DFT results

Mg$_5$Ta$_2$Zr$_2$ (Immm) | HSE06 | cell volume: 385.0 Å³ | number of atoms in the cell: 18
GeSi (P6$_3$/mmc) | optB88-vdW | cell volume: 74.71 Å³ | number of formula units Z: 2
S$_6$ScZr$_3$ (C2/m) | r2SCAN | cell volume: 412.6 Å³ | number of atoms in the cell: 20
Cu$_4$SnSr (F$\bar{4}$3m) | PET-OMAD-S (machine-learned potential) | cell volume (24 atoms): 387.7 Å³
BrCa$_3$ClIP (Pmmm) | PBEsol+D3(BJ) | cell volume (7 atoms): 194.7 Å³ | volume per atom: 27.81 Å³
HfSe$_2$ (C2/m) | r2SCAN+D3(BJ) | cell volume: 455.4 Å³ | number of formula units Z: 6
ordered Mg$_{0.25}$Zn$_{0.75}$Se$_{0.25}$Te$_{0.75}$ (P3m1) | M06-SX | cell volume (8 atoms): 224.4 Å³ | volume per atom: 28.05 Å³
Zr4C2SbP (P-6m2) | PBEsol | cell volume (8 atoms): 131.2 Å³
Ge$_2$O$_8$TiZr (Pmm2) | MACE-MPA-0 (machine-learned potential) (remark: doubtful: it relaxed to a cell whose proportions differ from the given one's by over 8%) | cell volume: 148.3 Å³ | number of formula units Z: 1 | volume per atom: 12.36 Å³
hexagonal Gd$_2$O$_3$ | PBEsol | cell volume (Z = 1): 69.38 Å³
F$_8$K$_2$PuSr (I$\bar{4}$m2) | r2SCAN+U | cell volume (24 atoms): 392.9 Å³
LiLuRuH6 (F-43m) | PET-OMAD-S (machine-learned potential) | cell volume: 297.7 Å³ | number of formula units Z: 4